DFT results

Task: estimate the DFT (r2SCAN) result for lithium niobate-type MgTiO3 (300 K).
Answer: 50% thermal conductivity accumulation frequency at 100 nm grain size 144 cm⁻¹ and 90% thermal conductivity accumulation frequency at 100 nm grain size 318 cm⁻¹

Task: estimate the DFT (r2SCAN) result for SmCuSb2 (P4/nmm, #129).
Answer: ΔHf -0.76 eV atom⁻¹

Task: estimate the DFT (r2SCAN) result for Ba8In2Ga (C2/m, #12).
Answer: site-resolved magnetic moment (In) -0.08 μB and site-resolved magnetic moment (Ga) -0.31 μB

Task: estimate the DFT (r2SCAN) result for Nb4Al3 (I4/mmm, #139) (-3% biaxial strain parallel to (001)).
Answer: lattice strain Δd/d0 of the (001) planes 2.560 %